Formula  Space group  Theory  Remark  Result
As₂TeSe₂  R3m  r2SCAN+SOC  The undoped crystal's own electrons and holes change the coefficient by 10 μV/K or more up to 10¹⁸ per cm³ at 600 K and up to 10¹⁹ at 900 K, and the second set's often at heavier doping and lower temperature too. Those values, of which some even have their sign reversed, hang on the gap, and on giving electrons and holes the same relaxation time. r2SCAN usually makes a gap too narrow. HSE06 gives these bands a gap of 0.69 eV  σ/τ at zero doping and T = 300 K 0.00015 ×10¹⁸ per Ω m s; σ/τ at zero doping and T = 600 K 0.071 ×10¹⁸ per Ω m s; σ/τ at zero doping and T = 900 K 0.76 ×10¹⁸ per Ω m s
SrCa₂BN₃  P4/mmm  HSE06+SOC  -  σ/τ at zero doping and T = 600 K 0.0011 ×10¹⁸ per Ω m s; σ/τ at zero doping and T = 900 K 0.033 ×10¹⁸ per Ω m s
ordered In₀.₇₅Ga₀.₂₅N  Cm  HSE06+SOC  -  σ/τ at zero doping and T = 600 K 0.00026 ×10¹⁸ per Ω m s; σ/τ at zero doping and T = 900 K 0.014 ×10¹⁸ per Ω m s
Bi₂In₂Se₅  P3̄m1  HSE06+SOC  -  σ/τ at zero doping and T = 300 K 59 ×10¹⁸ per Ω m s; σ/τ at zero doping and T = 600 K 62 ×10¹⁸ per Ω m s; σ/τ at zero doping and T = 900 K 68 ×10¹⁸ per Ω m s
BaSrMgP₂  Cmc2₁  r2SCAN+SOC  -  σ/τ at zero doping and T = 900 K 0.00076 ×10¹⁸ per Ω m s
AgAl₃As₂Se₂  P4̄m2  r2SCAN+SOC  -  σ/τ at zero doping and T = 900 K 0.00033 ×10¹⁸ per Ω m s
B1 yttrium phosphide  -  r2SCAN+SOC  The undoped crystal's own electrons and holes change the coefficient by 10 μV/K or more up to 10²⁰ per cm³ at 300 K, up to 10²⁰ at 600 K and up to 10²¹ at 900 K, and the second set's often at heavier doping and lower temperature too. Those values, of which some even have their sign reversed, hang on the overlap, and on giving electrons and holes the same relaxation time. r2SCAN can close a real gap. HSE06 gives these bands no gap  σ/τ at zero doping and T = 300 K 58 ×10¹⁸ per Ω m s; σ/τ at zero doping and T = 600 K 60 ×10¹⁸ per Ω m s; σ/τ at zero doping and T = 900 K 63 ×10¹⁸ per Ω m s
BaAg₂TiSe₃S  P1  HSE06+SOC  -  conductivity-to-relaxation-time ratio (undoped, most conductive direction, 900 K) 0.0028 ×10¹⁸ per Ω m s; intrinsic conductivity per relaxation time σ/τ at 900 K along the second most conductive axis 0.0020 ×10¹⁸ per Ω m s; undoped σ/τ along the least conducting axis at 900 K 0.0017 ×10¹⁸ per Ω m s
Sr₃AlSb₃  Cmce  r2SCAN+SOC  The undoped crystal's own electrons and holes change the coefficient by 10 μV/K or more up to 10¹⁹ per cm³ at 900 K, and the second set's often at heavier doping and lower temperature too. Those values hang on the gap, and on giving electrons and holes the same relaxation time. r2SCAN usually makes a gap too narrow. HSE06 gives these bands a gap of 0.83 eV  σ/τ at zero doping and T = 300 K 3.4e-06 ×10¹⁸ per Ω m s; σ/τ at zero doping and T = 600 K 0.0059 ×10¹⁸ per Ω m s; σ/τ at zero doping and T = 900 K 0.092 ×10¹⁸ per Ω m s
ordered Hg₀.₄Cd₀.₄Zn₀.₂Se  I4̄m2  r2SCAN+SOC  The undoped crystal's own electrons and holes change the coefficient by 10 μV/K or more up to 10¹⁹ per cm³ at 600 K and up to 10²⁰ at 900 K, and the second set's often at heavier doping and lower temperature too. Those values, of which some even have their sign reversed, hang on the gap, and on giving electrons and holes the same relaxation time. r2SCAN usually makes a gap too narrow. HSE06 gives these bands a gap of 0.68 eV  σ_a/τ (undoped, 300 K) 0.011 ×10¹⁸ per Ω m s; σ_a/τ (undoped, 600 K) 0.30 ×10¹⁸ per Ω m s; σ_a/τ (undoped, 900 K) 1.1 ×10¹⁸ per Ω m s; undoped conductivity σ along lattice vector c divided by scattering time τ at 300 K 0.0082 ×10¹⁸ per Ω m s; undoped conductivity σ along lattice vector c divided by scattering time τ at 600 K 0.23 ×10¹⁸ per Ω m s; undoped conductivity σ along lattice vector c divided by scattering time τ at 900 K 0.82 ×10¹⁸ per Ω m s
CuZnGaSe3  Cm  HSE06+SOC  -  σ/τ at zero doping and T = 600 K 5.2e-05 ×10¹⁸ per Ω m s; σ/τ at zero doping and T = 900 K 0.0042 ×10¹⁸ per Ω m s
Hg3BeTe4  P-43m  r2SCAN+SOC  The undoped crystal's own electrons and holes change the coefficient by 10 μV/K or more up to 10¹⁹ per cm³ at 600 K and up to 10¹⁹ at 900 K, and the second set's often at heavier doping and lower temperature too. Those values, of which some even have their sign reversed, hang on the gap, and on giving electrons and holes the same relaxation time. r2SCAN usually makes a gap too narrow. HSE06 gives these bands a gap of 0.63 eV  σ/τ at zero doping and T = 300 K 0.0055 ×10¹⁸ per Ω m s; σ/τ at zero doping and T = 600 K 0.20 ×10¹⁸ per Ω m s; σ/τ at zero doping and T = 900 K 0.78 ×10¹⁸ per Ω m s
ordered Mg₀.₂Cd₀.₈Te  I4̄m2  HSE06+SOC  -  σ_a/τ (undoped, 900 K) 0.00026 ×10¹⁸ per Ω m s; undoped conductivity σ along lattice vector c divided by scattering time τ at 900 K 0.00023 ×10¹⁸ per Ω m s
LiSr₂NH₂  Pnma  r2SCAN+SOC  The holes are so heavy that they may hop rather than move in bands, which the calculation assumes  σ_a/τ (undoped, 900 K) 0.00067 ×10¹⁸ per Ω m s; relaxation-time-normalized electrical conductivity of the undoped crystal parallel to the b axis at 900 K 0.00035 ×10¹⁸ per Ω m s
As₂Se₂S  R3m  HSE06+SOC  -  σ/τ at zero doping and T = 600 K 0.00085 ×10¹⁸ per Ω m s; σ/τ at zero doping and T = 900 K 0.039 ×10¹⁸ per Ω m s
InSnSe3  P-1  HSE06+SOC  -  undoped σ/τ along the least conducting axis at 300 K 30 ×10¹⁸ per Ω m s; undoped σ/τ along the least conducting axis at 600 K 30 ×10¹⁸ per Ω m s; undoped σ/τ along the least conducting axis at 900 K 31 ×10¹⁸ per Ω m s
Hg₂CdTe₃  Cc  HSE06+SOC  -  conductivity-to-relaxation-time ratio (undoped, most conductive direction, 300 K) 0.030 ×10¹⁸ per Ω m s; conductivity-to-relaxation-time ratio (undoped, most conductive direction, 600 K) 0.36 ×10¹⁸ per Ω m s; conductivity-to-relaxation-time ratio (undoped, most conductive direction, 900 K) 0.98 ×10¹⁸ per Ω m s; intrinsic conductivity per relaxation time σ/τ at 300 K along the second most conductive axis 0.030 ×10¹⁸ per Ω m s; intrinsic conductivity per relaxation time σ/τ at 600 K along the second most conductive axis 0.35 ×10¹⁸ per Ω m s; intrinsic conductivity per relaxation time σ/τ at 900 K along the second most conductive axis 0.97 ×10¹⁸ per Ω m s
SrAg₂O₂  I4₁/amd  r2SCAN+SOC  -  σ_a/τ (undoped, 900 K) 0.00011 ×10¹⁸ per Ω m s; undoped conductivity σ along lattice vector c divided by scattering time τ at 900 K 0.00029 ×10¹⁸ per Ω m s
BiRhTeO6  P-31c  r2SCAN+SOC  The undoped crystal's own electrons and holes change the coefficient by 10 μV/K or more up to 10¹⁸ per cm³ at 900 K, and the second set's often at heavier doping and lower temperature too. Those values hang on the gap, and on giving electrons and holes the same relaxation time. r2SCAN usually makes a gap too narrow. HSE06 gives these bands a gap of 2.36 eV  σ_a/τ (undoped, 600 K) 9.2e-05 ×10¹⁸ per Ω m s; σ_a/τ (undoped, 900 K) 0.0079 ×10¹⁸ per Ω m s; undoped conductivity σ along lattice vector c divided by scattering time τ at 600 K 0.00014 ×10¹⁸ per Ω m s; undoped conductivity σ along lattice vector c divided by scattering time τ at 900 K 0.012 ×10¹⁸ per Ω m s
NbBr4  C2/m  HSE06+SOC  -  conductivity-to-relaxation-time ratio (undoped, most conductive direction, 900 K) 0.00024 ×10¹⁸ per Ω m s; intrinsic conductivity per relaxation time σ/τ at 900 K along the second most conductive axis 0.00022 ×10¹⁸ per Ω m s; undoped σ/τ along the least conducting axis at 900 K 0.00011 ×10¹⁸ per Ω m s
ThCuPO  P4/nmm  r2SCAN+SOC  The undoped crystal's own electrons and holes change the coefficient by 10 μV/K or more up to 10²⁰ per cm³ at 300 K, up to 10²⁰ at 600 K and up to 10²⁰ at 900 K, and the second set's often at heavier doping and lower temperature too. Those values, of which some even have their sign reversed, hang on the overlap, and on giving electrons and holes the same relaxation time. r2SCAN can close a real gap  σ_a/τ (undoped, 300 K) 11 ×10¹⁸ per Ω m s; σ_a/τ (undoped, 600 K) 15 ×10¹⁸ per Ω m s; σ_a/τ (undoped, 900 K) 20 ×10¹⁸ per Ω m s; undoped conductivity σ along lattice vector c divided by scattering time τ at 300 K 1.9 ×10¹⁸ per Ω m s; undoped conductivity σ along lattice vector c divided by scattering time τ at 600 K 2.5 ×10¹⁸ per Ω m s; undoped conductivity σ along lattice vector c divided by scattering time τ at 900 K 3.0 ×10¹⁸ per Ω m s
ordered Ga₀.₅Al₀.₅Sb  I4̄2d  r2SCAN+SOC  The undoped crystal's own electrons and holes change the coefficient by 10 μV/K or more up to 10¹⁸ per cm³ at 900 K, and the second set's often at heavier doping and lower temperature too. Those values hang on the gap, and on giving electrons and holes the same relaxation time. r2SCAN usually makes a gap too narrow. HSE06 gives these bands a gap of 1.23 eV  σ_a/τ (undoped, 600 K) 0.0011 ×10¹⁸ per Ω m s; σ_a/τ (undoped, 900 K) 0.041 ×10¹⁸ per Ω m s; undoped conductivity σ along lattice vector c divided by scattering time τ at 600 K 0.00099 ×10¹⁸ per Ω m s; undoped conductivity σ along lattice vector c divided by scattering time τ at 900 K 0.038 ×10¹⁸ per Ω m s
CuPt₂S₄  P2/m  r2SCAN+SOC  The undoped crystal's own electrons and holes change the coefficient by 10 μV/K or more up to 10¹⁹ per cm³ at 600 K and up to 10²⁰ at 900 K, and the second set's often at heavier doping and lower temperature too. Those values, of which some even have their sign reversed, hang on the gap, and on giving electrons and holes the same relaxation time. r2SCAN usually makes a gap too narrow. HSE06 gives these bands a gap of 0.98 eV  undoped σ/τ along the least conducting axis at 300 K 0.0016 ×10¹⁸ per Ω m s; undoped σ/τ along the least conducting axis at 600 K 0.16 ×10¹⁸ per Ω m s; undoped σ/τ along the least conducting axis at 900 K 1.0 ×10¹⁸ per Ω m s
AgGaSeS  Cc  r2SCAN+SOC  -  σ/τ at zero doping and T = 600 K 4.2e-05 ×10¹⁸ per Ω m s; σ/τ at zero doping and T = 900 K 0.0043 ×10¹⁸ per Ω m s
AuSb2S2  P21/m  HSE06+SOC  -  undoped σ/τ along the least conducting axis at 300 K 7.5 ×10¹⁸ per Ω m s; undoped σ/τ along the least conducting axis at 600 K 7.6 ×10¹⁸ per Ω m s; undoped σ/τ along the least conducting axis at 900 K 7.8 ×10¹⁸ per Ω m s
Rb₂Se₂  P6̄2m  HSE06+SOC  -  σ_a/τ (undoped, 900 K) 3.8e-05 ×10¹⁸ per Ω m s; undoped conductivity σ along lattice vector c divided by scattering time τ at 900 K 0.00087 ×10¹⁸ per Ω m s
BiSb3Te6  Cm  HSE06+SOC  -  conductivity-to-relaxation-time ratio (undoped, most conductive direction, 300 K) 0.23 ×10¹⁸ per Ω m s; conductivity-to-relaxation-time ratio (undoped, most conductive direction, 600 K) 2.5 ×10¹⁸ per Ω m s; conductivity-to-relaxation-time ratio (undoped, most conductive direction, 900 K) 6.6 ×10¹⁸ per Ω m s; intrinsic conductivity per relaxation time σ/τ at 300 K along the second most conductive axis 0.22 ×10¹⁸ per Ω m s; intrinsic conductivity per relaxation time σ/τ at 600 K along the second most conductive axis 2.5 ×10¹⁸ per Ω m s; intrinsic conductivity per relaxation time σ/τ at 900 K along the second most conductive axis 6.6 ×10¹⁸ per Ω m s
InSiS₃  C2/m  r2SCAN+SOC  -  conductivity-to-relaxation-time ratio (undoped, most conductive direction, 900 K) 0.00035 ×10¹⁸ per Ω m s; intrinsic conductivity per relaxation time σ/τ at 900 K along the second most conductive axis 8.2e-05 ×10¹⁸ per Ω m s; undoped σ/τ along the least conducting axis at 900 K 3.3e-05 ×10¹⁸ per Ω m s
Pd₃TlH  Pm3̄m  HSE06+SOC  -  σ/τ at zero doping and T = 300 K 170 ×10¹⁸ per Ω m s; σ/τ at zero doping and T = 600 K 170 ×10¹⁸ per Ω m s; σ/τ at zero doping and T = 900 K 170 ×10¹⁸ per Ω m s
BaPdAs₂  Cmcm  HSE06+SOC  -  σ_a/τ (undoped, 300 K) 290 ×10¹⁸ per Ω m s; σ_a/τ (undoped, 600 K) 290 ×10¹⁸ per Ω m s; σ_a/τ (undoped, 900 K) 290 ×10¹⁸ per Ω m s; relaxation-time-normalized electrical conductivity of the undoped crystal parallel to the b axis at 300 K 81 ×10¹⁸ per Ω m s; relaxation-time-normalized electrical conductivity of the undoped crystal parallel to the b axis at 600 K 80 ×10¹⁸ per Ω m s; relaxation-time-normalized electrical conductivity of the undoped crystal parallel to the b axis at 900 K 79 ×10¹⁸ per Ω m s
potassium arsenide  P6₃/mmc  HSE06+SOC  -  σ_a/τ (undoped, 600 K) 0.019 ×10¹⁸ per Ω m s; σ_a/τ (undoped, 900 K) 0.29 ×10¹⁸ per Ω m s; undoped conductivity σ along lattice vector c divided by scattering time τ at 600 K 0.026 ×10¹⁸ per Ω m s; undoped conductivity σ along lattice vector c divided by scattering time τ at 900 K 0.39 ×10¹⁸ per Ω m s
Ga₃AsSe₃  Cm  r2SCAN+SOC  The undoped crystal's own electrons and holes change the coefficient by 10 μV/K or more up to 10¹⁸ per cm³ at 900 K, and the second set's often at heavier doping and lower temperature too. Those values hang on the gap, and on giving electrons and holes the same relaxation time. r2SCAN usually makes a gap too narrow. HSE06 gives these bands a gap of 1.31 eV  conductivity-to-relaxation-time ratio (undoped, most conductive direction, 600 K) 0.0036 ×10¹⁸ per Ω m s; conductivity-to-relaxation-time ratio (undoped, most conductive direction, 900 K) 0.086 ×10¹⁸ per Ω m s; intrinsic conductivity per relaxation time σ/τ at 600 K along the second most conductive axis 0.0025 ×10¹⁸ per Ω m s; intrinsic conductivity per relaxation time σ/τ at 900 K along the second most conductive axis 0.058 ×10¹⁸ per Ω m s; undoped σ/τ along the least conducting axis at 600 K 0.0013 ×10¹⁸ per Ω m s; undoped σ/τ along the least conducting axis at 900 K 0.028 ×10¹⁸ per Ω m s